Crystal & Space group & Case & Functional & Result \\
\hline
trigonal S7SeSn2V2 & P3m1 & +1% strain applied along the [11-20] axis & PET-OMat-S+D3(BJ) (machine-learned potential) & E_strain 0.638 meV per atom; uniaxial stress (+ tensile, − compressive) 0.985 GPa \\
cubic GaP & - & (001) plane strained biaxially by -2.25%, remaining dimensions unchanged & GFN1-xTB (tight binding) & E_strain 11.67 meV per atom; average of the two in-plane principal stresses (tension taken as positive) -3.848 GPa \\
tetragonal Al2NiRh & P4/mmm & (001) plane strained biaxially by -3.6%, remaining dimensions unchanged & PET-OMat-S (machine-learned potential) & E_strain 42.43 meV per atom; average of the two in-plane principal stresses (tension taken as positive) -16.19 GPa \\
trigonal Al2As3In & P3m1 & (0001) plane strained biaxially by -3% & GFN1-xTB (tight binding) & E_strain 13.79 meV per atom; average of the two in-plane principal stresses (tension taken as positive) -3.292 GPa \\
tetragonal MgO2Zn & P4/mmm & (001) plane strained biaxially by -1.2% & rigid-ion Morse (force field) & E_strain 2.968 meV per atom; average of the two in-plane principal stresses (tension taken as positive) -4.404 GPa \\
aktashite (As4Cu6Hg3S12) & - & +1.5% strain applied along the [0001] axis & GGA-PBE & E_strain 1.048 meV per atom; uniaxial stress (+ tensile, − compressive) 1.125 GPa \\
orthorhombic MoWZr & Imma & (001) plane strained biaxially by +1%, remaining dimensions unchanged & MACE-MPA-0 (machine-learned potential) & E_strain 4.853 meV per atom; average of the two in-plane principal stresses (tension taken as positive) 4.094 GPa \\
V5CN4 & R-3m & +2% biaxial strain in the (11-20) plane & PET-OMAD-S (machine-learned potential) & E_strain 10.64 meV per atom; average of the two in-plane principal stresses (tension taken as positive) 9.693 GPa \\
C15 HfW2 & Fd-3m & +1% strain along [111], no Poisson relaxation & PET-OMAD-S (machine-learned potential) & E_strain 1.840 meV per atom; uniaxial stress (+ tensile, − compressive) 3.263 GPa \\
BiNbO6Sn2 & - & sheet, biaxial strain ε∥ = +3.2% & PET-MAD-S 1.6 (machine-learned potential) & E_strain 19.34 meV per atom; mean in-plane 2D stress (positive = tensile) 3.502 N/m \\
tetragonal Al2AsInP2 & I-4m2 & (001) plane strained biaxially by +3% & PET-OMAD-S (machine-learned potential) & E_strain 12.09 meV per atom; average of the two in-plane principal stresses (tension taken as positive) 2.777 GPa \\
monoclinic Co4NiRh & Cm & (001) plane strained biaxially by +3%, remaining dimensions unchanged & PET-OMat-S (machine-learned potential) & E_strain 24.96 meV per atom; average of the two in-plane principal stresses (tension taken as positive) 11.00 GPa \\
trigonal BGaNP & P3m1 & (0001) plane strained biaxially by +3.6%, remaining dimensions unchanged & GGA-PBE & E_strain 35.91 meV per atom; average of the two in-plane principal stresses (tension taken as positive) 12.15 GPa \\
galena (PbS) & Fm-3m & +2% biaxial strain in the (001) plane & GGA-PBE & E_strain 8.366 meV per atom; average of the two in-plane principal stresses (tension taken as positive) 2.403 GPa \\
rhombohedral GeSSeSn & R3m & (0001) plane strained biaxially by +3%, remaining dimensions unchanged & RPBE & E_strain 13.96 meV per atom; average of the two in-plane principal stresses (tension taken as positive) 2.536 GPa \\
zincblende SeZn & F-43m & -1.6% strain applied along the [001] axis & GGA-PBE & E_strain 0.784 meV per atom; uniaxial stress (+ tensile, − compressive) -0.619 GPa \\